Simulation summary

1. BaSiN2 [Cmce]: DFT (r2SCAN) density 5.27 g/cm³, energy relative to competing phases -133 meV atom⁻¹, atomisation energy per atom 5.44 eV atom⁻¹
2. hexagonal Ag2O: r2SCAN+D4 density 9.16 g/cm³, energy relative to competing phases 80 meV atom⁻¹, electronic DOS g(E_F) 0.46 per eV per atom [experiment: Ag2O (Pn-3m): density = 7.143 g/cm³]
3. Pb2TeO6 [#149]: DFT (r2SCAN) density 7.65 g/cm³, atomisation energy per atom 3.90 eV atom⁻¹
4. ZnNi2Fe [#139]: DFT (r2SCAN) density 8.65 g/cm³, energy relative to competing phases 13 meV atom⁻¹, atomisation energy per atom 4.03 eV atom⁻¹, electronic DOS g(E_F) 0.29 per eV per atom